Computed values

- orthorhombic ZrNiSi2 in Cmcm: DFT-r2SCAN zirconium 4d occupation number per atom 3.2, occupied Zr 4d band center relative to the Fermi level -2.99 eV, nickel 3d occupation number per atom 8.9, occupied Ni 3d band center relative to the Fermi level -3.18 eV, silicon 3p occupation number per atom 2.9, occupied Si 3p band center relative to the Fermi level -4.78 eV